Compound	Space group	Functional	Result
MgMoAu2	P4/mmm	BLYP	cell volume (Z = 1) 71.40 Å³; volume per atom 17.85 Å³
SnHf2C MAX phase	P6_3/mmc, #194	PET-OMat-S (machine-learned potential)	cell volume (Z = 2) 140.2 Å³
monoclinic Ti6Sr2O13	C2/m, #12	r²SCAN+U+rVV10	cell volume (42 atoms) 514.9 Å³; volume per atom 12.26 Å³
Hf2AlN	R-3m	DFT-PBEsol	cell volume (hexagonal axes, Z = 3) 185.2 Å³; volume per atom 15.43 Å³
tetragonal Be8Mg2Se7S3	P-4m2, #115	r²SCAN+rVV10	cell volume 355.4 Å³; number of atoms in the cell 20; volume per atom 17.77 Å³
tetragonal TiCoMnSi2	I-4m2, #119	DFT-PBEsol	cell volume 129.2 Å³; number of formula units Z 2
tetragonal MoSr2O4	I4/mmm, #139	hybrid DFT (HSE06)	cell volume (56 atoms) 792.4 Å³
tetragonal BaLi2SiTe4	I-42m, #121	hybrid DFT (HSE06)	cell volume 506.1 Å³; number of formula units Z 2; volume per atom 31.63 Å³
half-Heusler CuMgSb	-	DFT-PBEsol	cell volume (12 atoms) 233.9 Å³
CaMgHf2N4	R-3m	DFT (r2SCAN)	cell volume (hexagonal axes) 290.2 Å³; number of atoms in the cell 24; volume per atom 12.09 Å³
hcp Sc	-	PET-OMat-S (machine-learned potential)	cell volume (2 atoms) 49.34 Å³
tetragonal Cu3Pt	I4/mmm, #139	DFT (r2SCAN)	cell volume 100.2 Å³; number of formula units Z 2
Y3Tl	Pm-3m	TPSS	cell volume (4 atoms) 113.1 Å³
orthorhombic Ti2CaBaO6	Pmm2, #25	MACE-MPA-0 (machine-learned potential)	cell volume 126.9 Å³; number of atoms in the cell 10
CoCu8	I4/mmm	DFT-PBEsol	cell volume 201.6 Å³; number of formula units Z 2; volume per atom 11.20 Å³
rhombohedral AlLa3C	R3m, #160	DFT (r2SCAN)	cell volume (hexagonal axes) 426.3 Å³; number of formula units Z 3
monoclinic Zn2Ba3Sb2As2	C2/m, #12	r²SCAN+rVV10	cell volume 548.3 Å³; number of atoms in the cell 18
triclinic Ca4Sn3As2S11O48	P1, #1	r²SCANh	cell volume 974.4 Å³; number of formula units Z 1
CdI2-type SnSe2	-	revPBE+D3	cell volume (3 atoms) 74.22 Å³
monoclinic Mg5AsP7	Cm, #8	PET-OMAD-S (machine-learned potential)	cell volume 477.5 Å³; number of atoms in the cell 26
tetragonal MgSO4	I-4, #82	TPSS	cell volume 215.4 Å³; number of formula units Z 2; volume per atom 17.95 Å³
tetragonal K2Mg2SbBi	P4mm, #99	hybrid DFT (HSE06)	cell volume 197.2 Å³; number of atoms in the cell 6
Au4Zn	I4/mmm	DFT (LDA)	cell volume (Z = 2) 160.1 Å³
monoclinic AsTe16Se7O56	Cm, #8	HSE06+D3	cell volume 2392 Å³; number of formula units Z 2